Calculated properties

CsGa7 [R-3m]
functional: r²SCAN+rVV10
maximum directional plasma frequency ω_p,max: 3.01 eV
ħω_p,max − ħω_p,min: 2.07 eV

NiPd2Te6 [P-3m1]
functional: r²SCAN+rVV10
maximum directional plasma frequency ω_p,max: 4.87 eV
in-plane averaged ω_p: 4.87 eV

La2RuI [R-3m]
functional: r²SCAN+rVV10
maximum directional plasma frequency ω_p,max: 3.51 eV
ω_p,mid/ω_p,min: 1.8

KAg4As2 [R-3m]
functional: r²SCAN+rVV10
maximum directional plasma frequency ω_p,max: 4.44 eV
ħω_p,max − ħω_p,min: 3.84 eV